DFT results

Q: What does r2SCAN give for Sr2SbBr (I41/amd)?
A: The volume of the unit cell (Z = 4) is 585.1 Å³.

Q: What does HSE06 give for Ta3ZrW2C3 (tantalum zirconium tungsten carbide) (P3m1)?
A: The volume of the conventional unit cell is 122.7 Å³, the number of formula units Z is 1 and the volume per atom is 13.64 Å³.

Q: What does r2SCAN give for Sr2CaZn2P4 (C2/m)?
A: The cell volume (Z = 2) is 395.5 Å³.

Task: estimate the PET-OMat-S (machine-learned potential) result for Ni2Y2SiTe (R3m).
Answer: unit cell volume (hexagonal axes) 361.5 Å³, number of atoms in the cell 18 and volume per atom 20.09 Å³